Simulation summary

According to r²SCAN+rVV10, Cs₂Sc₂ZrTe₆ in C2/m has an energy above hull of 0.0 meV/atom, a cohesive energy of 4.19 eV/atom, a density of 4.89 g/cm³ and a formation energy with spin-orbit coupling of -1.370 eV/atom.